1. tetragonal YInSn2 (I4/mmm, tetragonal): r2SCAN meta-GGA DOS at EF with SOC 0.36 per eV per atom
2. Ru63Sb (Fmm2): r2SCAN meta-GGA shear modulus 198 GPa, modulus of elasticity 497 GPa
3. orthorhombic CrSi2 (Fddd, orthorhombic), at 600 K: r2SCAN meta-GGA phononic part of the thermal conductivity for heat flow along the crystallographic a axis 14 W/m·K, lattice thermal conductivity κl in the b direction 11 W/m·K, κL along c 15 W/m·K
4. melt-quenched amorphous HfO2–GeO2–TeO2 (90 mol% HfO2, 5 mol% GeO2, 5 mol% TeO2): r2SCAN+rVV10 (remark: a learned potential made the glass; this method failed its lab check; its conductivities tend to be low) thermal conductivity at 300 K from Allen-Feldman theory 0.813 W/m·K, thermal diffusivity α at 300 K 0.322 mm²/s